Calculated properties

1. LuSi (space group Cmcm): r2SCAN reflectance (450 nm) 47 %, reflectance (550 nm) 43 %, reflectance (633 nm) 39 %, reflectance (650 nm) 39 %